Calculated properties

RbIBr₂ [R3̄m]
functional: r2SCAN
unit cell volume (hexagonal axes): 656.3 Å³
number of atoms in the cell: 12

Ca₂ReO₄ [I4/mmm]
functional: MACE-MPA-0 (machine-learned potential)
volume of the conventional unit cell: 184.5 Å³
number of formula units Z: 2
volume per atom: 13.18 Å³

NaPrRuH6 [P42/mmc]
functional: PBEsol
conventional cell volume: 180.4 Å³
number of atoms in the cell: 18

WGa3 [Pmm2]
functional: BEEF-vdW
unit cell volume: 64.19 Å³
number of formula units Z: 1

In₄PAsSb₂ [Pmm2]
functional: HSE06
unit cell volume: 247.0 Å³
number of formula units Z: 1
volume per atom: 30.87 Å³

CdHgSSe [P3m1]
functional: r2SCAN
conventional cell volume: 109.7 Å³
number of formula units Z: 1
volume per atom: 27.43 Å³

Tl₂Hg₃S₄ [P1]
functional: r2SCAN+rVV10
conventional cell volume (9 atoms): 235.9 Å³

Mg₂Pb₃S₅ [R3̄m]
functional: r2SCAN
unit cell volume (hexagonal axes): 688.3 Å³
number of formula units Z: 3

NaCoZr₂H₁₁ [C2/m]
functional: LDA
cell volume V (Z = 2): 252.0 Å³

YScTi2V2Ir4 [C222]
functional: vdW-DF3-opt2
unit-cell volume (20 atoms): 360.7 Å³

KLuTa₂O₇ [I4̄m2]
functional: r2SCAN
cell volume V (Z = 2): 297.2 Å³
volume per atom: 13.51 Å³

Rb6ScSe4 [P63mc]
functional: r2SCAN+rVV10
unit cell volume (22 atoms): 842.4 Å³